LiAlCr2V2O8 in Cmc2_1 | r2SCAN+U | unit-cell volume 547.7 Å³ | number of atoms in the cell 56
Mn5Fe4Ni in P4/mmm | optPBE-vdW | unit-cell volume 114.5 Å³ | number of atoms in the cell 10
Pd2Si5GeP4 in P1 | PBEsol | unit-cell volume 205.7 Å³ | number of formula units Z 1 | volume per atom 17.14 Å³
CsCl-type RuGa | PET-OMAD-S (machine-learned potential) | unit-cell volume 26.68 Å³ | number of atoms in the cell 2
HfTaVSi6 in P2 | r2SCAN | unit-cell volume (9 atoms) 128.9 Å³
CdMg2SSe2 in Imm2 | PET-MAD-S 1.6+D3(BJ) (machine-learned potential) | unit-cell volume 305.2 Å³ | number of formula units Z 2 | volume per atom 25.43 Å³
TiNiSi4 in R-3m | PBEsol | unit-cell volume (hexagonal axes, 18 atoms) 260.0 Å³
PtCo4Pd in P3m1 | r2SCAN | unit-cell volume (Z = 1) 74.94 Å³
Cs3Cd2Cl7 in I4/mmm | r2SCAN | unit-cell volume 764.3 Å³ | number of atoms in the cell 24 | volume per atom 31.84 Å³
Mo4CrW3Mn4Al4 in P-43m | r2SCAN (remark: not the ground state; doubtful) | unit-cell volume (16 atoms) 238.7 Å³ | volume per atom 14.92 Å³
Pb4SnS4Te in R3m | PBEsol | unit-cell volume (hexagonal axes) 800.2 Å³ | number of formula units Z 3
Ti5ON4 in I4/m | PBEsol | unit-cell volume 187.0 Å³ | number of formula units Z 2
KNiSbBr2Cl4 in C2 | HSE06 | unit-cell volume 557.8 Å³ | number of formula units Z 2
YScIn2N4 in R-3m | r2SCAN | unit-cell volume (hexagonal axes) 308.2 Å³ | number of atoms in the cell 24 | volume per atom 12.84 Å³
Ba2LaSbO6 in R-3 | r2SCAN | unit-cell volume (hexagonal axes, 30 atoms) 484.8 Å³
In3AlAsSb3 in Cm | N12 | unit-cell volume 504.4 Å³ | number of formula units Z 2